With r²SCAN, we obtain for ZnIn$_{2}$TeSe$_{3}$ [Cm] an average distance d$_{avg}$ from Se to the 3 nearest atoms of 2.571 Å and an average distance d$_{avg}$ from Te to the 3 nearest atoms of 2.744 Å.